Simulation summary

Within SCAN, rhombohedral NaBiTc₂O₆ in R32, #155 is found to have a maximum local moment m_max of 1.50 Bohr magnetons, a magnetization of 0.00 T and an E(lowest non-FM order) − E(FM) of -269 meV per magnetic atom. monoclinic CuMo₂SbO₈ in C2/c, #15 was studied in r2SCAN + SOC (remark: The undoped crystal's own electrons and holes change the coefficient by 10 μV/K or more up to 10¹⁹ per cm³ at 600 K and up to 10²⁰ at 900 K, and the second set's often at heavier doping and lower temperature too. Those values, of which some even have their sign reversed, hang on the gap, and on giving electrons and holes the same relaxation time. r2SCAN usually makes a gap too narrow. HSE06 gives these bands a gap of 1.51 eV; The holes are so heavy that they may hop rather than move in bands, which the calculation assumes), where its undoped Seebeck coefficient α at 600 K (scattering rate ∝ DOS) equals -610 uV/K and its undoped Seebeck coefficient α at 900 K (scattering rate ∝ DOS) equals -426 uV/K. trigonal ZrMo₂O₈ in P-31c, #163 was studied in r2SCAN+rVV10, where its d_NN(Mo–O) equals 1.71 Å and its d_NN(Zr–O) equals 2.07 Å. Within r2SCAN meta-GGA, rhombohedral MgPt₂Zn₂Ga₂ in R-3m, #166 is found to have a L* of 83, a colour parameter a* of 10, a yellowness (b*) of 18 and a CIELAB chroma C* of 20. Within r2SCAN shifted to the HSE06 gap, rhombohedral Rb₂HgV₂O₇ in R-3m, #166 is found to have a long-wavelength limit of the optical refractive index n_∞ of 1.83, a clamped-ion dielectric permittivity ε(∞) of 3.33, a RI at 589 nm of 1.87, a static electronic birefringence of 0.080, a birefringence (λ = 589 nm) of 0.085 and an Abbe no. of 24. Neutral interstitial Cl in monoclinic MnCl₄ in P2/c, #13 (30-atom host supercell, Cl-rich regime) was studied in r2SCAN meta-GGA (remark: doubtful: it includes the strain energy of another functional's geometry), where its energy of formation equals 0.86 eV. triclinic K₄UO₅ in P-1, #2 was studied in r2SCAN meta-GGA, where its E_f equals -2.47 eV per atom. Within GW (G₀W₀@HSE06), CuAgCdSiS2Te2 in C2 is found to have a calculated band-gap energy of 1.24 eV.